Computed values

MnScSn<sub>2</sub>Te<sub>5</sub> [Cmc2<sub>1</sub>, #36] was studied in r2SCAN+rVV10, where its mean Bader charge on manganese atoms equals 0.86 e, its mean Bader charge on scandium atoms equals 1.66 e, its mean Bader charge on tin atoms equals 0.69 e and its mean Bader charge on tellurium atoms equals -0.78 e.
Within r2SCAN, Nb<sub>3</sub>W<sub>5</sub> [Im-3m, #229] (on the lattice of V3W5) is found to have a lowest optical-branch frequency at the BZ center (negative for an imaginary mode) of 167.4 cm⁻¹.
Within HSE06+D3, CdInSbSe [R3m] is found to have an E<sub>form</sub> of -0.37 eV atom⁻¹.
Within r2SCAN, AgInGa<sub>5</sub> [P4/mmm, #123] (+1.2% biaxial strain in the (110) plane) is found to have a lattice constant a of 4.057 Å, a c-axis lattice parameter of 8.407 Å, a mass density of 6.860 g/cm³, a mean nearest-neighbour distance of 2.835 Å, a distance from silver to the closest atom in its first coordination shell of 2.815 Å and a longest Ag bond length in the first coordination shell of 2.921 Å.
Zr<sub>2</sub>ON<sub>2</sub> [P1, #1] was studied in r2SCAN, where its ratio of bulk modulus to shear modulus equals 2.13, its longitudinal wave velocity equals 7.73 km s⁻¹, its transverse sound velocity equals 4.15 km s⁻¹, its Debye-averaged speed of sound equals 4.64 km s⁻¹, its T<sub>D</sub> equals 586 K and its amorphous limit of the lattice thermal conductivity equals 1.6 W/(m·K).
Within HSE06, Ni<sub>6</sub>RhCu [Fmmm, #69] is found to have a calculated E<sub>gap</sub> of 0.00 eV.
Within HSE06 with spin–orbit coupling, Ga<sub>5</sub>As<sub>3</sub>S<sub>3</sub> [Pmm2, #25] is found to have a σ/τ (undoped, 900 K) of 0.00011 ×10¹⁸ per Ω m s.
Within r2SCAN, Y<sub>2</sub>AgGe [Amm2, #38] is found to have an optical reflectivity R at 450 nm of 38 %, an optical reflectivity R at 550 nm of 46 %, an optical reflectivity R at 633 nm of 51 % and an optical reflectivity R at 650 nm of 51 %.
CB electrons in alpha-BeI<sub>2</sub> was studied in HSE06 with spin–orbit coupling, where its Seebeck coefficient (1e+18 cm⁻³ doping, 600 K) equals -614 μV/K, its Seebeck coefficient (1e+19 cm⁻³ doping, 600 K) equals -416 μV/K, its Seebeck coefficient (1e+20 cm⁻³ doping, 600 K) equals -223 μV/K and its Seebeck coefficient (1e+21 cm⁻³ doping, 600 K) equals -75 μV/K.
Within HSE06, YAP (YAlO<sub>3</sub>) is found to have an E<sub>form</sub> of -3.48 eV atom⁻¹. When it is measured, the formation enthalpy is -1813.4 kJ/mol (perovskite, 298 K).
CB electrons in K<sub>2</sub>ZnCr<sub>4</sub>O<sub>14</sub>·2H<sub>2</sub>O [P-1, #2] was studied in r2SCAN with spin–orbit coupling (remark: The electrons are so heavy that they may hop rather than move in bands, which the calculation assumes), where its Seebeck coefficient (1e+18 cm⁻³ doping, 900 K) equals -822 μV/K, its Seebeck coefficient (1e+19 cm⁻³ doping, 900 K) equals -624 μV/K, its Seebeck coefficient (1e+20 cm⁻³ doping, 900 K) equals -426 μV/K and its Seebeck coefficient (1e+21 cm⁻³ doping, 900 K) equals -228 μV/K.
Within AMSET (on r2SCAN's bands), Bi<sub>3</sub>SbS<sub>6</sub> [P2<sub>1</sub>/m, #11] (wavelength: 355, thickness: 2000, diameter: 50, bias: 3, gap: HSE06, bands: semilocal) is found to have a photodiode electron mobility μ<sub>n</sub> of 25.6 cm² V⁻¹ s⁻¹ and a hole mobility in the photodiode of 7.4 cm² V⁻¹ s⁻¹.
Within r2SCAN+U, KSrFeAmO6 [F-43m] is found to have an electric field gradient V<sub>zz</sub> at K of 0.23 ×10²¹ V/m², an asymmetry parameter η of the K EFG tensor of 0.00, a size of the K NMR quadrupolar coupling C<sub>Q</sub> of 0.335 MHz, a highest ν<sub>NQR</sub>(K) of 0.168 MHz, an electric field gradient V<sub>zz</sub> at Sr of 0.58 ×10²¹ V/m² and an asymmetry parameter η of the Sr EFG tensor of 0.00.
Y on Cd's site in zinc-blende CdS [F-43m] was studied in r2SCAN with HSE06 band edges (remark: further charges may be stable), where its (0/+1) level relative to the valence band maximum equals 2.08 eV and its (0/+1) level's depth below the conduction band minimum equals 0.03 eV.
Mg<sub>2</sub>ZrSn [P4/nmm, #129] was studied in r2SCAN, where its plasma frequency anisotropy ω<sub>p</sub>,mid/ω<sub>p</sub>,max along the principal axes equals 0.79, its solar absorptance of a flat surface equals 41 %, its T<sub>vis</sub> (daylight, 200 nm thick film) equals 0.00 %, its −ε′/ε″ (555 nm) equals 0.00, its R at 555 nm equals 53 % and its reflectance difference between polarizations at 555 nm equals 0 points.
Within r2SCAN, LaPdAuSn<sub>2</sub> [P2<sub>1</sub>/m, #11] is found to have a resistivity–mean free path product along the worst axis of 25.4 ×10⁻¹⁶ Ω m².
Sn<sub>0.42</sub>In<sub>0.31</sub>Ga<sub>0.27</sub>O<sub>1.71</sub> glass was studied in r2SCAN+rVV10 (remark: a learned potential made the glass; this method failed its lab check; its conductivities tend to be low), where its Allen–Feldman thermal conductivity κ<sub>AF</sub> at 300 K equals 0.815 W/(m·K) and its thermal diffusivity (300 K) equals 0.326 mm²/s.
Within r2SCAN with HSE06 band edges, a vacant Se site (Va<sub>Se</sub>) in Cu<sub>2</sub>GeSe<sub>3</sub> [Cc, #9] (site 4a at 0.39 0.42 0.13, in the growth that favours it most) (remark: further charges may be stable) is found to have a formation energy (charge 0, Fermi level at VBM) of 1.31 eV.
amorphous Sb56Te44 was studied in r2SCAN+rVV10 (remark: a learned potential made the glass; its conductivities tend to be high), where its amorphous limit of thermal conductivity (Cahill–Pohl) at 300 K equals 0.25 W/(m·K), its high-T Cahill-Watson-Pohl minimum thermal conductivity equals 0.25 W/(m·K), its longitudinal sound velocity equals 2.28 km s⁻¹ and its transverse sound speed c<sub>T</sub> equals 1.23 km s⁻¹.
The (1 0 0) surface of Ti<sub>2</sub>O(PO<sub>4</sub>)<sub>2</sub> [P-1, #2] (O termination above O, from the bulk band edges) was studied in r2SCAN, where its surface ionisation energy equals 9.12 eV.
Na<sub>3</sub>AlF<sub>6</sub> [P2<sub>1</sub>/c, #14] was studied in HSE06, where its calculated minimum vertical gap between the valence and conduction bands equals 9.43 eV and its calculated band gap including spin-orbit coupling equals 9.35 eV.
Cs<sub>3</sub>ClF<sub>6</sub> [Immm, #71] was studied in r2SCAN, where its calculated minimum vertical gap between the valence and conduction bands equals 2.83 eV.
Within r2SCAN, Zn<sub>3</sub>N<sub>2</sub> [Ia-3, #206] is found to have an electric field gradient V<sub>zz</sub> at Zn of 8.05 ×10²¹ V/m², an asymmetry parameter η of the Zn EFG tensor of 0.80, a size of the Zn NMR quadrupolar coupling C<sub>Q</sub> of 23.8 MHz and a highest ν<sub>NQR</sub>(Zn) of 6.49 MHz.
Within r2SCAN+rVV10, the 4H SiC(11-20)/ZnSiN<sub>2</sub>(010) (Pna2<sub>1</sub>) interface is found to have a work of separation W<sub>sep</sub> of 4.67 J/m^2, a closest atomic contact across the interface of 1.77 Å and an interfacial dipole of 0.847 eV.